Computed values

r²SCAN run on KN3 (space group P4/mmm) finished: unit-cell volume (Z = 1) = 68.88 Å³
r2SCAN+rVV10 run on Cd3MnTe4 (space group Pmm2) finished: unit-cell volume (8 atoms) = 269.0 Å³